Simulation summary

Y<sub>2</sub>Mo<sub>3</sub>O<sub>12</sub> (space group P-42<sub>1</sub>m), point defect F<sub>O</sub>, 8f site at (0.04, 0.81, 0.1)
functional: r2SCAN with HSE06 band edges
full width at half maximum of the emission band at 300 K for hole capture at charge 0: 0.76 eV

Pt<sub>2</sub>Ge(10-10) (P-62m)/CaTiSiO<sub>5</sub>(100) (P2<sub>1</sub>/c)
functional: r2SCAN+rVV10 with HSE06 band edges
remark: this method failed a lab check: a barrier's change between two metals on one substrate
n-type Schottky barrier: 0.95 eV
p-type Schottky barrier: 3.78 eV

AgInSe2 (space group P42/m), +1% uniaxial strain along [100]
functional: PBEsol
remark: doubtful
directional harmonic mean hole mass ⟨1/m<sub>h</sub>*⟩⁻¹: 0.758 m0

RbBaF<sub>6</sub> (space group Pm-3)
functional: r2SCAN
net magnetization: 0.00 Bohr magnetons per atom

Na<sub>2</sub>Ce<sub>2</sub>Cl<sub>7</sub> (space group Imm2)
functional: r2SCAN+U shifted to the HSE06 gap
RI at 589 nm (along a): 1.17
n<sub>b</sub>(589 nm): 1.84
index of refraction for c-polarized light (589 nm): 1.68

FePt<sub>2</sub>Au (space group R-3m)
functional: r2SCAN
electric field gradient V<sub>zz</sub> at Fe: -3.45 ×10²¹ V/m²
Fe-site field-gradient asymmetry parameter: 0.00

Hf2MnCo3 (space group R-3m), -0.5% biaxial strain in the (0001) plane
functional: PBEsol
net magnetization: 0.40 Bohr magnetons per atom

orthorhombic WVS4 (space group Cmm2)
functional: r2SCAN+D3(BJ)
mean density of states in a window of roughly ±0.4 eV centred on E<sub>F</sub>: 0.433 states/eV per atom

Nb<sub>14</sub>MoIr (space group P4/mmm)
functional: r2SCAN
ħω_p: 6.59 eV
RMS Fermi velocity: 5.54 ×10⁵ m/s
product of electrical resistivity ρ and carrier mean free path λ: 6.87 ×10⁻¹⁶ Ω m²
minimum unscreened plasma frequency: 6.48 eV
Drude plasma energy (maximum over directions): 6.64 eV
product of resistivity and electron mean free path along the most favourable axis: 6.72 ×10⁻¹⁶ Ω m²

ordered Sn<sub>0.875</sub>Ge<sub>0.125</sub>AsSe (space group P2), 2 GPa
functional: PET-OMat-S+D3(BJ) (machine-learned potential)
lowest ω<sub>opt</sub>(Γ) (< 0 if imaginary): 22.55 1/cm

Ra<sub>2</sub>LuBiO<sub>6</sub> (space group Fm-3m)
functional: HSE06
calculated electronic band gap: 3.11 eV

KCuHfTe<sub>2</sub>S (space group Cmcm), neutral point defect Va<sub>Cu</sub>, at the Cu-rich extreme
functional: r2SCAN+rVV10
E<sub>form</sub>: 0.34 eV

ordered GaP<sub>0.2</sub>As<sub>0.8</sub> (space group I-4m2), (001) biaxial strain, ε = -1.6%
functional: DD-RSH-CAM
calculated E<sub>g</sub> (direct): 1.706 eV
experimental value: GaP0.2As0.8 (alloy, F-43m): band gap 1.67 eV (polycrystal, 1e+17 carriers per cm³, 300 K, direct, electroreflectance)

Cs<sub>3</sub>TmY<sub>2</sub>S<sub>6</sub> (space group C2/m)
functional: r2SCAN+rVV10 shifted to the HSE06 gap
index of refraction at 589 nm for light polarized perpendicular to the ab-plane: 2.22
n<sub>b</sub>(589 nm): 2.28
RI at 589 nm (along a): 2.28

alpha-YSF (space group P4/nmm), positive charge carriers (holes)
functional: HSE06 with spin–orbit coupling
Seebeck coefficient S at T = 900 K and doping concentration 1e+18 cm⁻³: 704 μV/K
Seebeck coefficient S at T = 900 K and doping concentration 1e+19 cm⁻³: 506 μV/K
Seebeck coefficient S at T = 900 K and doping concentration 1e+20 cm⁻³: 313 μV/K
Seebeck coefficient S at T = 900 K and doping concentration 1e+21 cm⁻³: 150 μV/K

Pm-3m ScAl3(110) on R-3m CuRhO2(01-12)
functional: r2SCAN+rVV10
minimum distance across the interface d<sub>min</sub>: 1.95 Å
dipole potential step across the interface: -1.08 eV